Calculated properties

formula & space group & method & unit cell volume (Z = 2) [Å³] \\
\hline
Cs2CuAuCl2Br4 & I4/mmm & MACE-MPA-0 (machine-learned potential) & 694.3 \\